Simulation summary

According to band alignment (HSE06, as a correction to r²SCAN+rVV10), the (101) surface of In2ZrBr6 (P4/mnc) (against: TiO2) has a HSE06 conduction band offset at the most stable surface relative to rutile TiO2 of 1.05 eV, a HSE06 hole injection barrier from rutile TiO2 of -1.59 eV and a HSE06 minimum band offset relative to rutile TiO2 of -1.59 eV.